Simulation summary

Crystal & Space group & Case & Theory & Remark & Result & expt. \\
\hline
AgCuF3 & P2_1/c & - & r²SCAN & - & C44 15.2 GPa; C55 19.4 GPa; C66 8.9 GPa; C15 -3.9 GPa; C25 -2.0 GPa; C35 -3.4 GPa & - \\
c-Zr3N4 & I-43d & on the r2SCAN structure & G0W0 and the Wannier-Mott model, for the lowest exciton, which may be dark or indirect & with the binding by the Wannier–Mott model & calculated optical energy gap 1.45 eV & band gap 1.6 eV (cubic (c-Zr3N4)) \\
BaRhCuSb2 & P4/nmm & - & r²SCAN & - & average Bader charge of Ba 1.27 e; average Bader charge of Rh -0.77 e; average Bader charge of Cu -0.06 e; average Bader charge of Sb -0.22 e & - \\
Zr4C2TeSe & P-6m2 & - & N12 & - & heat of formation -1.10 eV atom⁻¹ & - \\